Within Meep, on r2SCAN, hexagonal Re7B3 in P6_3mc (gap: HSE06) is found to have a mask's difference in best focus between two pitches of 5.9 nm and a contrast of the mask's dense lines of 94.0 %.